LuAl2GeSi [P3m1]
functional: DFT (r2SCAN)
unit cell volume: 97.85 Å³
number of atoms in the cell: 5